DFT results

Q: What does MACE-MPA-0 (machine-learned potential) give for LaNiBP (space group No. 129)?
A: The conventional cell volume is 133.9 Å³ and the number of formula units Z is 2.